Computed values

formula; symmetry; method; mean energy for a set of vacant lattice sites [eV]
SrBa₂Li; P4mm; DFT (r2SCAN); 0.74